First-principles data

LaAg3O4 in #223
functional: AM05
volume of the unit cell (16 atoms): 223.9 Å³

Co in #166
functional: LDA
volume of the unit cell (hexagonal axes): 90.14 Å³
number of atoms in the cell: 9

Ba2Sc2Sn2O in I4/mmm
functional: r²SCAN
volume of the unit cell: 388.7 Å³
number of formula units Z: 2
volume per atom: 27.76 Å³

Ta2WAu3 in #123
functional: r²SCAN
volume of the unit cell (Z = 1): 103.3 Å³

CuZnHgBS4 in I-4
functional: r²SCAN
volume of the unit cell (Z = 2): 285.3 Å³
volume per atom: 17.83 Å³

C6H10BrNO2 in #2
functional: r²SCAN+D3(BJ)
volume of the unit cell: 373.3 Å³
number of atoms in the cell: 40
volume per atom: 9.331 Å³

cubic double perovskite CoPb2TeO6
functional: PET-OMat-S (machine-learned potential)
remark: not the ground state
volume of the unit cell (40 atoms): 531.5 Å³

Mg2HgZnTe4 in #25
functional: GGA-PBEsol
volume of the unit cell (8 atoms): 257.5 Å³

TaNi6In in #123
functional: rev-vdW-DF2
volume of the unit cell (Z = 1): 99.52 Å³
volume per atom: 12.44 Å³

LaAgIn5 in #123
functional: HSEsol
volume of the unit cell: 174.6 Å³
number of atoms in the cell: 7

TlMoF4 in C2/c
functional: r²SCAN+U
volume of the unit cell: 395.3 Å³
number of formula units Z: 4

BaPdGa3 in #107
functional: TM
volume of the unit cell: 212.4 Å³
number of atoms in the cell: 10
volume per atom: 21.24 Å³

Ge3Si3N8 in #174
functional: GGA-PBE
volume of the unit cell: 162.7 Å³
number of formula units Z: 1

Y4O4BrCl3 in I4mm
functional: GGA-PBE
volume of the unit cell: 497.7 Å³
number of formula units Z: 2
volume per atom: 20.74 Å³

CrZrN2 in #123
functional: GGA-PBE
volume of the unit cell: 43.58 Å³
number of formula units Z: 1

CoSnGe in #216
functional: r²SCAN
volume of the unit cell: 204.5 Å³
number of atoms in the cell: 12

K2AcScSe4 in #10
functional: r²SCAN
volume of the unit cell: 244.5 Å³
number of formula units Z: 1

LuSb2O4Cl in P4/mmm
functional: r²SCAN+D3(BJ)-ATM
volume of the unit cell: 121.2 Å³
number of atoms in the cell: 8
volume per atom: 15.15 Å³

Li2ZnO2 in #10
functional: r²SCANh
volume of the unit cell (Z = 2): 94.30 Å³

CsRbAu2F8 in #44
functional: BEEF-vdW
volume of the unit cell: 494.2 Å³
number of atoms in the cell: 24

sulvanite-type Cu3TaTe4
functional: HSE06+D3
volume of the unit cell: 196.6 Å³
number of formula units Z: 1

SrRu2O6 in #162
functional: r²SCAN
volume of the unit cell (9 atoms): 123.8 Å³

LuYIn4Ga2 in Pmm2
functional: GGA-PBEsol
volume of the unit cell: 173.2 Å³
number of atoms in the cell: 8

Ta2SiGe in #38
functional: LAK
volume of the unit cell: 130.2 Å³
number of formula units Z: 2

NaCuZrTe3 in Pnma
functional: MACE-MPA-0+D3(BJ) (machine-learned potential)
volume of the unit cell (Z = 4): 606.5 Å³
volume per atom: 25.27 Å³

FePtNi2 in #51
functional: PET-OMat-S (machine-learned potential)
volume of the unit cell: 99.40 Å³
number of formula units Z: 2

PtSb15Si16Te48 in #1
functional: r²SCAN+rVV10
volume of the unit cell: 2568 Å³
number of atoms in the cell: 80
volume per atom: 32.10 Å³

Li4Ag2In in Cmmm
functional: GGA-PBEsol
volume of the unit cell: 259.8 Å³
number of atoms in the cell: 14

TaO(PO4) in #15
functional: r²SCAN
volume of the unit cell: 355.6 Å³
number of formula units Z: 4

SrTi8Sn15O32 in #8
functional: r²SCANh
volume of the unit cell (112 atoms): 1710 Å³

GaAl3N4 in #160
functional: GGA-PBEsol
volume of the unit cell (hexagonal axes, 24 atoms): 256.9 Å³

Fe2Co3Al in #123
functional: PET-OMat-S (machine-learned potential)
volume of the unit cell (Z = 1): 69.50 Å³